formula, symmetry, theory, result
tetragonal AuInSb2, "P4mm, #99", r2SCAN+D3(BJ)-ATM, atomic volume 24 Å³/atom
tetragonal NiAu2Zn5, "I4/mmm, #139", r2SCAN, electronic density of states at the Fermi level N(EF) 0.24 per eV per atom
tetragonal V2Pd9Zn, "P4/mmm, #123", r2SCAN, maximum spin moment within an atomic sphere 1.62 μ_B
orthorhombic Ra(OH)2·H2O, "Pmc2_1, #26", r2SCAN+rVV10, "hole mass along the a-axis 1.1 m0; c-axis hole effective mass 2.1 m0; b-axis hole mass mh,b 4.1 m0"
cubic RbYbBr3, "Pm-3m, #221", MACE-MPA-0 (machine-learned potential), longitudinal wave velocity of the polycrystalline aggregate 2.908 km/s; transverse wave speed cT in a polycrystalline solid 1.617 km/s; Debye temperature derived from elastic moduli 160.3 K
cubic MnAuSn, "F-43m, #216", r2SCAN, mean atoms-in-molecules (AIM) basin volume for Mn 14.3 Å^3; mean atoms-in-molecules (AIM) basin volume for Au 26.1 Å^3; mean atoms-in-molecules (AIM) basin volume for Sn 23.4 Å^3
α-Tl2Te2O5, -, r2SCAN+rVV10, mean atoms-in-molecules (AIM) basin volume for Tl 28.6 Å^3; mean atoms-in-molecules (AIM) basin volume for Te 17.8 Å^3; mean atoms-in-molecules (AIM) basin volume for O 13.7 Å^3
Ni2PdTiO6, R3, r2SCAN+U, elastic stiffness constant C15 14.8 GPa